- tetragonal Cd3ZnTe4 (cadmium zinc telluride) (I-42m), substitutional Li impurity at the Cd site, site 2a at 0 0 0: DFT-HSE06 E(0/−1) - E_VBM 0.06 eV, E_CBM - E(0/−1) 1.65 eV
- triclinic Ag2W2O7 (silver tungsten oxide) (P-1), substitutional Tb impurity at the Ag site, site 2i at 0.22 0.83 0.54: DFT-HSE06 (remark: further charges may be stable; 4f levels left out) E(+2/0) - E_VBM 2.23 eV, E_CBM - E(+2/0) 0.62 eV
- skutterudite IrP3 (Im-3), substitutional O impurity at the P site: DD-RSH-CAM E(0/−1) - E_VBM 0.00 eV, E_CBM - E(0/−1) 0.51 eV
- CsOH·3H2O (P21/c), F on O's site, site 4e at 0.3 0.53 0.11: DD-RSH-CAM E(+1/−1) - E_VBM 7.09 eV, E_CBM - E(+1/−1) 2.44 eV
- rhombohedral InSiTe (R-3m), substitutional As impurity at the Te site: DFT-HSE06 E(0/−1) - E_VBM 0.03 eV, E_CBM - E(0/−1) 0.87 eV
- orthorhombic KTaP4O13 (P212121), H in an interstitial position: DD-RSH-CAM E(+1/0) - E_VBM 6.04 eV, E_CBM - E(+1/0) 2.01 eV, E(0/−1) - E_VBM 7.16 eV, E_CBM - E(0/−1) 0.89 eV
- monoclinic AsSe2 (C2), substitutional F impurity at the Se site, site 4c at 0.17 0.79 0.85: DD-RSH-CAM E(+1/0) - E_VBM 1.23 eV, E_CBM - E(+1/0) 0.60 eV, E(0/−1) - E_VBM 1.24 eV, E_CBM - E(0/−1) 0.58 eV
- hexagonal antiperovskite Ba3SbN (P63/mmc), Ba vacancy: DFT-HSE06 E(+2/+1) - E_VBM 0.23 eV, E_CBM - E(+2/+1) 1.20 eV
- hexagonal CuSCN (P63mc), substitutional F impurity at the S site: DD-RSH-CAM (remark: further charges may be stable) E(0/−1) - E_VBM 2.89 eV, E_CBM - E(0/−1) 1.61 eV
- α-quartz GeO2 (P3121), Y on Ge's site next to interstitial H: DFT-r2SCAN (remark: the host may rearrange around Y_Ge–H_i(-2); at or just beyond a band edge in HSE06) E(0/−2) - E_VBM 4.47 eV
- tetragonal Zn2SnSe4 (zinc tin selenide) (I-4), Zn on the Sn site: r²SCAN+rVV10 with HSE06 band edges (remark: further charges may be stable) E(−1/−2) - E_VBM 0.93 eV, E_CBM - E(−1/−2) 0.84 eV
- Sr3As4 (Fdd2), Sn on As's site, site 16b at 0.09 0.5 0.0: DD-RSH-CAM E(+1/0) - E_VBM 0.16 eV, E_CBM - E(+1/0) 1.04 eV, E(0/−1) - E_VBM 0.68 eV, E_CBM - E(0/−1) 0.52 eV
- hexagonal ZnO (zinc oxide) (P63mc), substitutional vanadium impurity at the Zn site, site 2b at 1/3 2/3 0.83: DFT-HSE06 (remark: further charges may be stable) E(+3/+2) - E_VBM 0.47 eV, E_CBM - E(+3/+2) 1.97 eV, E(+2/+1) - E_VBM 1.22 eV, E_CBM - E(+2/+1) 1.22 eV
- tetragonal MgCd2ZnSe4 (magnesium cadmium zinc selenide) (I-4), substitutional Ni impurity at the Mg site: r²SCAN+rVV10 with HSE06 band edges E(+1/0) - E_VBM 0.43 eV, E_CBM - E(+1/0) 1.80 eV, E(0/−1) - E_VBM 2.04 eV, E_CBM - E(0/−1) 0.19 eV
- monoclinic CdSO4·H2O (P21/c), H self-interstitial: r²SCAN with HSE06 band edges E(+1/−1) - E_VBM 4.27 eV
- tetragonal Cd2TeSe (I-42d), vacant Cd site: DFT-HSE06 E(+2/0) - E_VBM 0.36 eV, E_CBM - E(+2/0) 1.11 eV, E(0/−2) - E_VBM 0.79 eV, E_CBM - E(0/−2) 0.68 eV
- 2H-MoSeS (P63mc), S vacancy: DD-RSH-CAM E(0/−1) - E_VBM 0.91 eV, E_CBM - E(0/−1) 0.43 eV
- Ruddlesden–Popper Ti2Nd2O5S2, substitutional Al impurity at the Ti site: r²SCAN with HSE06 band edges (remark: 4f levels left out) E(0/−1) - E_VBM 0.00 eV, E_CBM - E(0/−1) 2.03 eV
- tetragonal HgBeTe2 (mercury beryllium telluride) (I-42d), Te on the Hg site: r²SCAN+rVV10 with HSE06 band edges E(−1/−2) - E_VBM 1.42 eV, E_CBM - E(−1/−2) 0.49 eV
- amorphous SiN (atomic ratio Si:N = 42.9:57.1), Fe in an interstitial position, mean over sites: DFT-HSE06 (remark: this method failed its lab check in oxides; a learned potential made the glass) E(+2/+1) - E_VBM 1.80 eV, E_CBM - E(+2/+1) 2.41 eV, E(+1/0) - E_VBM 2.71 eV, E_CBM - E(+1/0) 1.50 eV
- orthorhombic Cs2RbInP2 (cesium rubidium indium phosphide) (Ibam), substitutional C impurity at the P site: r²SCAN+rVV10 with HSE06 band edges E(+2/+1) - E_VBM 0.38 eV, E_CBM - E(+2/+1) 1.17 eV, E(+1/0) - E_VBM 0.73 eV, E_CBM - E(+1/0) 0.83 eV
- orthorhombic Ru2Ge3 (ruthenium germanide) (Pbcn), substitutional Sb impurity at the Ge site, site 8d at 0.07 0.22 0.96: DFT-HSE06 E(+1/0) - E_VBM 0.87 eV, E_CBM - E(+1/0) 0.00 eV
- LaGeBO5 stillwellite (P31), vacant Ge site: DFT-HSE06 (remark: further charges may be stable) E(−2/−4) - E_VBM 2.62 eV, E_CBM - E(−2/−4) 3.47 eV
- amorphous O-W (25 at.% W, balance O), Ag in an interstitial position, mean over sites: DFT-HSE06 (remark: this method failed its lab check; a learned potential made the glass) E(+2/+1) - E_VBM 1.05 eV, E_CBM - E(+2/+1) 2.72 eV
- tetragonal Cu2AgPS4 (I-42m), substitutional F impurity at the S site: r²SCAN with HSE06 band edges E(+1/−1) - E_VBM 1.20 eV, E_CBM - E(+1/−1) 1.33 eV
- cubic Y2O3, substitutional Ga impurity at the Y site, site 8a at 0 0 0: r²SCAN with HSE06 band edges E(+1/0) - E_VBM 0.91 eV, E_CBM - E(+1/0) 4.74 eV, E(0/−2) - E_VBM 4.68 eV, E_CBM - E(0/−2) 0.97 eV
- monoclinic Li2HPO3·H2O (P21/c), substitutional N impurity at the O site, site 4e at 0.26 0.14 0.25: DFT-HSE06 E(+1/−1) - E_VBM 4.50 eV, E_CBM - E(+1/−1) 3.41 eV
- orthorhombic LiCsSO4 (Pnma), substitutional Zn impurity at the Li site: DFT-HSE06 (remark: The perfect crystal gains by a distortion that a defect or a carrier set off in another calculation, so it is probably unstable at 0 K, and these numbers are for the undistorted form) E(+1/−1) - E_VBM 4.98 eV, E_CBM - E(+1/−1) 2.15 eV
- baddeleyite-type HfO2, substitutional Y impurity at the Hf site: PBE0 E(0/−1) - E_VBM 0.85 eV
- alpha-Li2O, Cu in an interstitial position: DD-RSH-CAM E(+3/+2) - E_VBM 0.09 eV, E_CBM - E(+3/+2) 9.02 eV, E(+2/+1) - E_VBM 3.64 eV, E_CBM - E(+2/+1) 5.48 eV
- monoclinic Ca4Nb2O9 (calcium niobium oxide) (P21/c), vacant O site, site 4e at 0.48 0.21 0.22: DFT-HSE06 (remark: further charges may be stable) E(+2/+1) - E_VBM 3.93 eV, E_CBM - E(+2/+1) 1.02 eV, E(+1/0) - E_VBM 4.35 eV, E_CBM - E(+1/0) 0.60 eV
- orthorhombic Nb2Pd3Se8 (niobium palladium selenide) (Pbam), Pd self-interstitial: r²SCAN with HSE06 band edges (remark: further charges may be stable) E(+1/0) - E_VBM 0.19 eV, E_CBM - E(+1/0) 0.81 eV